First-principles data

* HfNb₄Se₇Te₃ (space group P3m1, No. 156): r²SCAN+rVV10 unit cell volume (Z = 1) 363.3 Å³
* CsRbAu₂O₄ (space group Amm2, No. 38): MACE-MPA-0 (machine-learned potential) unit cell volume 386.3 Å³, number of formula units Z 2, volume per atom 24.15 Å³
* Sc5GeTe4 (space group I4/m): r2SCAN meta-GGA unit cell volume 496.4 Å³, number of formula units Z 2
* ordered Hg₀.₂Zn₀.₈S₀.₄Te₀.₆ (space group R3m, No. 160): r2SCAN meta-GGA unit cell volume (hexagonal axes) 782.2 Å³, number of atoms in the cell 30
* KAcCuO₃ (space group C2/m, No. 12): r²SCAN+U unit cell volume 391.7 Å³, number of formula units Z 4
* Sc₅Al₃N₈ (space group R-3m, No. 166): PET-MAD-S 1.6 (machine-learned potential) unit cell volume (hexagonal axes) 486.3 Å³, number of formula units Z 3, volume per atom 10.13 Å³
* Pt₂Ga₃Al (space group Pn-3m, No. 224): r2SCAN meta-GGA unit cell volume 208.0 Å³, number of formula units Z 2, volume per atom 17.33 Å³
* MgZnO2 (space group P3m1): r2SCAN meta-GGA unit cell volume 47.24 Å³, number of formula units Z 1, volume per atom 11.81 Å³